Calculations on Cs1 K1 Pt1 (Pnma, #62) with DFT-r2SCAN yield a formation energy of -0.1 eV/atom. With DFT-r2SCAN, we obtain for Ti5Sb3Se (P63/mcm) a density of 6.86 g/cm³, an energy above competing phases of 62 meV/atom, a cohesive energy of 4.39 eV/atom and a states at Fermi level of 0.79 per eV per atom. Calculations on N1 Na1 Sn1 (P63mc, #186) (-3% uniaxial strain along [0001], other dimensions held) with DFT-PBEsol yield an energy relative to the unstrained cell of 4.830 meV/atom and a uniaxial stress, positive in tension of -2.917 GPa. Calculations on NiMnRh2O6 (R3) with r2SCAN+U yield a bulk modulus of 226 GPa.